CrV2Ge6 [C222, No. 21] by r2SCAN meta-GGA -> shortest V–Ge bond length 2.58 Å, smallest germanium–germanium separation d_min 2.60 Å, shortest Cr–Ge bond length 2.62 Å
InCuLa2Se5 [Pnma, No. 62] by r2SCAN meta-GGA -> barycentre of the filled part of the In 5s band referenced to the valence band edge E_v -6.00 eV, number of 5p electrons per indium atom in filled states 1.6, number of 4p electrons per selenium atom in filled states 4.6, barycentre of the filled part of the Se 4p band referenced to the valence band edge E_v -2.64 eV
HgSnAs2 [I-42d], (101) surface by r2SCAN meta-GGA -> specific surface energy 0.39 J/m2
K6Rb6Cs2Si4Te3F24 [I4mm, No. 107] by r2SCAN meta-GGA -> ρ 3.24 g/cm³, decomposition energy (negative if stable) 4 meV atom⁻¹, cohesion energy 4.26 eV atom⁻¹
C18H6F10 [P-1] by r2SCAN+rVV10 -> hull distance 364 meV atom⁻¹, cohesion energy 5.28 eV atom⁻¹, ρ 1.90 g/cm³
AlAu4P10 [R3m, No. 160] by r2SCAN meta-GGA (remark: metallic, and in good metals electrons carry most of the heat) -> K/G 1.99, longitudinal acoustic velocity 4.85 km s⁻¹, transverse elastic wave velocity v_t 2.66 km s⁻¹, average acoustic velocity 2.97 km s⁻¹, θ_D 333 K, amorphous limit of the lattice thermal conductivity 0.80 W m-1 K-1
LaPd2Bi [Pmmn] by r2SCAN meta-GGA -> C44 0.1 GPa, C55 23.6 GPa, C66 22.8 GPa
Ti2CuZn [P4/mmm] by r2SCAN meta-GGA -> net magnetization 0.47 μ_B/atom
chalcopyrite AlAgSe2, Se_Al, at the chemical potential limit most favorable to the defect by r2SCAN with HSE06 band edges -> defect formation energy of the +1 charge state for E_F at the valence band edge 0.94 eV, defect formation energy of the 0 charge state for E_F at the valence band edge 1.70 eV, defect formation energy of the -1 charge state for E_F at the valence band edge 2.91 eV, defect formation energy of the -2 charge state for E_F at the valence band edge 5.09 eV, defect formation energy of the -3 charge state for E_F at the valence band edge 7.28 eV
IrNi3Y3 [Cmcm, No. 63] by r2SCAN meta-GGA -> reflectance at 450 nm 56 %, reflectance at 550 nm 57 %, reflectance at 633 nm 57 %, reflectance at 650 nm 57 %
IrCeGe [Pnma, No. 62] by r2SCAN meta-GGA -> germanium electric field gradient (EFG) asymmetry parameter 0.05
IrPdAgF6 [P42nm, No. 102] by r2SCAN meta-GGA -> hull distance 58 meV atom⁻¹, cohesion energy 3.54 eV atom⁻¹, ρ 6.65 g/cm³, E_form (SOC) -1.404 eV atom⁻¹
CdBaS2 [Pnma, No. 62] by r2SCAN and r2SCAN+rVV10 -> static k value 30.2
HfSc [Pmmn, No. 59] by r2SCAN meta-GGA -> Sc-3d N(E_F) per eV per Sc atom 1.12, Hf-5d N(E_F) per eV per Hf atom 1.23
TaFe2N3 [Cmc21, No. 36] by r2SCAN meta-GGA -> G-modulus 55 GPa, modulus of elasticity in tension 144 GPa
CdZn3Ca3 [Imm2, No. 44] by HISS -> volume 26.5 Å³ per atom
RhS4 [P21/c, No. 14] by r2SCAN+rVV10 -> plasma energy 2.39 eV, rms Fermi velocity ⟨v_F²⟩^(1/2) 2.65 ×10⁵ m/s, interconnect figure of merit ρλ 24.6 ×10⁻¹⁶ Ω m², smallest principal plasma frequency 0.98 eV, maximum Drude plasma frequency 3.40 eV, best-axis ρλ 13.1 ×10⁻¹⁶ Ω m²
ZrBaNaF7 [Pnma, No. 62] by r2SCAN + spin-orbit coupling -> VB spin splitting 0.00 meV, k-linear spin-splitting coefficient of the valence band 0.00 eV Å, conduction-band spin splitting 0.00 meV, spin-splitting parameter α of the conduction band 0.00 eV Å
Ca2RuInN [P4/mmm] by r2SCAN meta-GGA -> V_zz at the N nucleus -4.57 ×10²¹ V/m², nitrogen electric field gradient (EFG) asymmetry parameter 0.00, magnitude of C_Q(N) 2.26 MHz, N NQR frequency ν_NQR (highest line) 1.70 MHz
LaFr3Br6 [P42/m, No. 84] by r2SCAN+rVV10 -> volume 41.0 Å³ per atom
RaAgPoF [P4/nmm], (101) surface, 8.4 Å film by DFT (PBEsol) -> specific surface energy 0.41 J/m2
a-Fe38Co20Ta13B29 by r2SCAN meta-GGA (remark: a learned potential made the glass) -> mass density 9.453 g/cm³, formation energy -0.058 eV atom⁻¹
ZrMo2O8 [C2/m], Cl on O's site, site 4i at 0.39 0 0.63 by r2SCAN+rVV10 with HSE06 band edges -> no. of unpaired electrons for defect charge +1 0.00, no. of unpaired electrons for defect charge 0 1
InNi6Sb [Pmm2, No. 25] by r2SCAN meta-GGA -> imaginary part of the interband dielectric function at 0.5 eV 76, imaginary part of the interband dielectric function at 0.75 eV 48, imaginary part of the interband dielectric function at 1 eV 35, imaginary part of the interband dielectric function at 1.25 eV 29, imaginary part of the interband dielectric function at 1.5 eV 24, imaginary part of the interband dielectric function at 2 eV 15
WTeO6 [R-3, No. 148] by r2SCAN+U -> ρ 6.97 g/cm³, decomposition energy (negative if stable) 19 meV atom⁻¹
TaNp2Na3N6 [C2/m, No. 12] by r2SCAN shifted to the HSE06 gap -> RI (long-wavelength limit) 3.63, clamped-ion dielectric permittivity ε(∞) 13.1, optical constant n at 589 nm 2.62, birefringence in the long-wavelength limit 2.146, optical anisotropy Δn (589 nm) 0.528, direct-transition absorption onset at α = 1 × 10⁴ cm⁻¹ 0.71 eV
AuLaS2 [Pnnm, No. 58] by r2SCAN+rVV10 shifted to the HSE06 gap -> index of refraction for a-polarized light (589 nm) 2.85, n_b(589 nm) 3.07, refractive index along the c axis at 589 nm 2.74
Ti4Ni15O24 [P-3m1, No. 164] by r2SCAN+U -> pressure shift rate of the highest-frequency vibrational mode 4.4 cm-1/GPa, Grueneisen coefficient of the highest-lying vibrational mode 1.08, minimum Grüneisen coefficient of vibrational modes with wavenumbers of at least 50 cm-1 0.09, B_0 194 GPa
Sn4PtPd3Sr2 [P-4m2, No. 115] by r2SCAN meta-GGA -> ρ 8.32 g/cm³
Ga2RhY5 [Pbam, No. 55] by r2SCAN meta-GGA -> number of 4p electrons per gallium atom in filled states 2.6, mean energy of the filled gallium 4p states measured from the Fermi level -1.43 eV
Bi2CaO4 [C2/m, No. 12] by r2SCAN meta-GGA -> high-frequency dielectric constant ε_∞ (r2SCAN) 4.68
ZnAg2Ca3 [Cmmm, No. 65] by DFT (PBEsol) -> electronic DOS in a window of about ±0.2 eV centered on the Fermi energy 0.790 states/eV per atom, VRH shear modulus G 15.99 GPa, Young's modulus (Voigt–Reuss–Hill average) 42.39 GPa, Drude plasma energy ħω_p averaged over directions 5.871 eV, ρ_0λ averaged over transport directions 9.707 10⁻¹⁶ Ω m², Poisson's ratio (Hill) 0.326